With DFT (r2SCAN), we obtain for gadolinium yttrium oxide (Gd3Y5O12) (P1, #1) an electron mass (at 6° from [101]) of 0.67 m_e and an electron mass (across that direction) of 0.65 m_e.
With DFT (r2SCAN), we obtain for CsS2AtO8 (C2/m, #12) an electron mass (along b) of 0.35 m_e, an electron mass (at 9° from the normal to the ab plane) of 4.2 m_e and an electron mass (at 9° from a) of 15 m_e.
Calculations on Fr3CmSb2O6 (P-3m1, #164) with DFT (r2SCAN) yield an electron mass (in the ab plane) of 1.4 m_e and an electron mass (along c) of 5.2 m_e.
Calculations on C10H8CdCl2N2 (C2/c, #15) with r2SCAN+rVV10 yield an electron mass (at 5° from the normal to the ab plane) of 2.3 m_e, an electron mass (at 5° from a) of 8.4 m_e and an electron mass (along b) of 18 m_e.
Calculations on Tl5I2Br3 (C2/m) with r2SCAN+rVV10 yield an electron mass (at 2° from a) of 0.34 m_e and an electron mass (across that direction) of 0.29 m_e.
With r2SCAN+U, we obtain for Cs6Ni5F16 (Cmce) an electron mass (along a) of 45 m_e.
Calculations on NaNd3GeS7 (P63, #173) with DFT (r2SCAN) yield an electron mass (in the ab plane) of 1.3 m_e and an electron mass (along c) of 0.60 m_e.
Calculations on rubidium scandium neptunium sulfide (Rb3ScNp2S6) (C2/m, #12) with r2SCAN+rVV10 yield an electron mass (along b) of 0.34 m_e, an electron mass (at 2° from a) of 0.37 m_e and an electron mass (at 2° from the normal to the ab plane) of 0.82 m_e.